1. antifluorite dilithium telluride: GW (G0W0@PBE) computed electronic band gap 3.62 eV
2. monoclinic ILaO4 (Cc): r2SCAN+D4 ΔH_f -1.87 eV per atom
3. chalcopyrite zinc tin diarsenide: PET-OMAD-S (machine-learned potential) VRH shear modulus G 28.91 GPa, Hill-averaged Young's modulus 74.40 GPa, C11 82.01 GPa, C12 45.38 GPa, C13 45.87 GPa, C33 85.09 GPa; vs lab value: Young's modulus 98 GPa
4. matlockite-type calcium hydride bromide: DFT-HSE06 computed smallest direct band-gap energy E_g,dir 5.22 eV
5. tetragonal LiMnO2Rb (I-4m2), start: HSE06: spin-polarised G0W0@HSE06 (with PBE+U's spin-orbit coupling added) QP band gap E_g (G0W0/HSE06, with SOC) 3.41 eV, energy separation between spin-up and spin-down conduction band minima from one-shot GW on HSE06 with spin-orbit interaction 0.00 eV, HSE06+G0W0+SOC energy of the lowest empty d level relative to the conduction band minimum 1.96 eV
6. HfMoCN (P3m1), 3 + 3 superlattice: DFT-PBE ΔH_f -0.43 eV per atom
7. rock-salt SrS (Fm-3m), at 6 GPa: DFT-HSE06 computed direct band gap 3.703 eV; vs lab value: SrS (NaCl type, Fm-3m) at ambient pressure: smallest direct gap 4.83 eV (single crystal, 2 K, direct gap at X point)
8. monoclinic N6TaTiU2 (C2/m): DFT-r2SCAN ΔH_f -1.52 eV per atom